{"formula": "PdNiCr8", "sg": "Cmmm, orthorhombic", "xc": "GGA-PBEsol", "remark": "doubtful", "mean separation ⟨d⟩ between palladium and its 8 closest neighbors [Å]": 2.506}